Calculated properties

Compound  Space group  Theory  B/G  vl [km s⁻¹]  Transverse sound velocity [km s⁻¹]  Average speed of sound [km s⁻¹]  ΘD [K]  κ_min [W/m·K]
As1 In3 S3  Cm  r²SCAN+rVV10  2.12  3.42  1.84  2.06  203  0.44